Compound; Space group; System; lab value; Method; Remark; Result
Al3InN4; #8; N vacancy (V_N), Wyckoff position 2a (0.42, 0, 0.73); -; DD-RSH-CAM; further charges may be stable; "transition level above valence band (+3/+2) 0.06 eV; transition level below conduction band (+3/+2) 4.03 eV; transition level above valence band (+2/+1) 0.41 eV; transition level below conduction band (+2/+1) 3.68 eV; transition level above valence band (+1/0) 4.05 eV; transition level below conduction band (+1/0) 0.04 eV"
Ce2LaRb3S6; #12; -; -; r²SCAN+rVV10; -; "mean Bader basin volume (Rb) 28.3 Å³; mean Bader basin volume (La) 21.5 Å³; mean Bader basin volume (Ce) 20.8 Å³; mean Bader basin volume (S) 35.0 Å³"
NpU3Rb3S8; #166; -; -; r²SCAN+rVV10; -; magnetic moment 0.8 μB/atom
TaNa7O6; #146; -; -; evGW0@r²SCAN; -; theoretical smallest direct gap 5.156 eV
FeCaTlBr5; #15; -; -; r²SCAN+U+rVV10; -; largest spin moment within a sphere 3.56 μB
CuAsSe; #62; -; -; r2SCAN; -; "elastic constant (C44) 37.4 GPa; elastic constant (C55) 40.5 GPa; elastic constant (C66) 16.4 GPa"
NbPb2ScO6; #38; -; -; LAK; doubtful: it includes the strain energy of another functional's geometry; formation energy -2.6 eV/atom
amorphous SiO2; -; Ge on Si's site, mean over sites; -; r2SCAN; "the same calculation in HSE06 failed its lab check; a learned potential made the glass; only 1 of 6 sites gave a value"; transition level above valence band (+1/0) -0.33 eV
WNb2S5Se; #8; freestanding sheet, layer count 1; -; r²SCAN+D3(BJ); -; cleavage energy 0.5 J/m2
PdNiAs; #189; -; -; r2SCAN; -; "states at the Fermi level per eV per atom of its element (Ni 3d) 0.77; states at the Fermi level per eV per atom of its element (Pd 4d) 0.40; states at the Fermi level per eV per atom of its element (As 4s) 0.11; states at the Fermi level per eV per atom of its element (As 4p) 0.47"
Bi4Al2Ba3; #15; -; -; r²SCAN shifted to the HSE06 gap+SOC; -; "refractive index at long wavelengths 3.86; electronic permittivity 14.9; refractive index at 589 nm 3.76; birefringence at long wavelengths 0.319; birefringence at 589 nm 0.246; onset of direct absorption at 1 per μm 0.40 eV"
Ag2InGaSe4; I-4; Er on Ag's site, site 2a at 0 0 0; -; r²SCAN+rVV10 with HSE06 band edges; "further charges may be stable; 4f levels left out"; "transition level above valence band (+2/+1) 1.14 eV; transition level below conduction band (+2/+1) 0.05 eV; transition level above valence band (+1/0) 1.17 eV; transition level below conduction band (+1/0) 0.01 eV"
BaSr2Al2P4; C2/m; -; -; r²SCAN+rVV10; -; "nearest neighbours (Al–P) 2.30 Å; nearest neighbours (Sr–P) 3.12 Å; nearest neighbours (Ba–P) 3.20 Å"
Mn(NH3)2Cl2; C2/m; -; -; r²SCAN+U+rVV10; -; "mean field temperature 16 K; magnon bandwidth 1.7 meV"
BiZrHf; #107; -; -; HSE06; -; "density of states within about 0.2 eV of the Fermi level 0.753 states/eV per atom; mean Fermi velocity 3.042 10⁵ m/s"
BeZn3S4; #121; -; -; r2SCAN; -; "largest longitudinal e 0.07 C/m²; largest longitudinal d 0.6 pC/N; largest shear d 1.2 pC/N; size of hydrostatic d 0.0 pC/N; largest longitudinal g 8.8 mV m/N; largest thickness coupling k2 0.0 %"
MgBiO3; #146; -; -; r²SCAN+SOC; The undoped crystal's own electrons and holes change the coefficient by 10 μV/K or more up to 10¹⁸ per cm³ at 900 K, and the second set's often at heavier doping and lower temperature too. Those values hang on the gap, and on giving electrons and holes the same relaxation time. r2SCAN usually makes a gap too narrow. HSE06 gives these bands a gap of 1.97 eV; undoped conductivity over relaxation time (900 K) 0.0047 ×10¹⁸ per Ω m s
ZrO2; Pnma; no spin; ZrO2 (monoclinic, P21/c): formation enthalpy -1101 kJ/mol; r²SCAN+rVV10; -; formation energy -3.8 eV/atom
CaGdCuS3; Cmcm; -; -; r2SCAN; -; Curie Weiss temperature -1.8 K
PtLi2Na2O4; #12; -; -; r2SCAN; -; electron effective mass 1.10 m_e
PdCoS2; #5; u: 6.3, double counting: fixed, bands: pbesol, kelvin: 600; -; PBEsol+DMFT at 600 K with U = 6.3 eV and a fixed double counting, paramagnetic; -; "paramagnet's gap by DMFT 0.0 eV; mass enhancement by DMFT 2.07; electronic heat capacity coefficient γ by DMFT, per formula unit 16.5 mJ/(mol K²); paramagnet's largest lasting local moment along one axis by DMFT 1.04 μB; largest instantaneous local moment along one axis by DMFT 1.77 μB"
PtBi2; P31m; -; -; r²SCAN+rVV10; -; "electrons per atom (filled shells, Pt 5d) 9.0; band centre from the Fermi level (filled shells, Pt 5d) -3.68 eV; electrons per atom (filled shells, Bi 6s) 1.9; band centre from the Fermi level (filled shells, Bi 6s) -11.03 eV; electrons per atom (filled shells, Bi 6p) 3.1; band centre from the Fermi level (filled shells, Bi 6p) -3.23 eV"
C15H23NO5; P1; -; -; r²SCAN+rVV10; -; "energy above hull 168 meV/atom; cohesive energy 4.59 eV/atom; density 1.37 g/cm³"
InSbSeTe2; -; neutral Te vacancy (V_Te) (next to 3 In) in a sheet, 35 atoms per supercell; -; r2SCAN; doubtful; electron affinity 4.5 eV